We ran r2SCAN+rVV10 on tetragonal AgGaSiSe4 (I-4) and found that its energy above hull is 0.0 meV/atom, its cohesive energy is 3.63 eV/atom and its density is 4.97 g/cm³. In experiments on AgGaSiSe4 (orthorhombic), the density is 5.003 g/cm³ (180 K, calculated from X-ray cell). We ran r²SCAN on triclinic GdTa3O9 (P-1) and found that its energy above hull is 25 meV/atom, its cohesive energy is 7.38 eV/atom, its density is 8.03 g/cm³ and its formation energy with spin-orbit coupling is -3.265 eV/atom. When triclinic C3H6K2N10O4 (P-1) is calculated with r2SCAN+rVV10, the energy above hull is 297 meV/atom, the cohesive energy is 4.35 eV/atom and the density is 1.99 g/cm³. When rhombohedral Cs2RbAmF6 (R-3m) is calculated with r²SCAN, the energy above hull is 35 meV/atom, the cohesive energy is 4.30 eV/atom, the density is 4.82 g/cm³ and the formation energy with spin-orbit coupling is -3.350 eV/atom. We ran r²SCAN on TaAsO4 (Pnna) and found that its energy above hull is 52 meV/atom, its cohesive energy is 5.98 eV/atom, its density is 6.65 g/cm³ and its formation energy with spin-orbit coupling is -2.276 eV/atom. When LiEu2(CN2)Br3 (Fd-3m) is calculated with r²SCAN, the energy above hull is 0.0 meV/atom, the cohesive energy is 4.64 eV/atom and the density is 5.14 g/cm³. When C13H14ClN3O2 (P21) is calculated with r2SCAN+rVV10, the energy above hull is 301 meV/atom, the cohesive energy is 4.79 eV/atom and the density is 1.46 g/cm³. When orthorhombic Pa3WN7 (C222_1) is calculated with r²SCAN, the energy above hull is 17 meV/atom, the cohesive energy is 7.06 eV/atom, the density is 10.84 g/cm³ and the formation energy with spin-orbit coupling is -1.567 eV/atom. We ran r2SCAN+rVV10 on C19H16N4S (P-1) and found that its energy above hull is 228 meV/atom, its cohesive energy is 5.12 eV/atom and its density is 1.45 g/cm³. We ran r²SCAN on monoclinic K2FeNp3O12 (C2/m) and found that its energy above hull is 84 meV/atom, its cohesive energy is 5.56 eV/atom, its density is 5.59 g/cm³ and its formation energy with spin-orbit coupling is -2.635 eV/atom.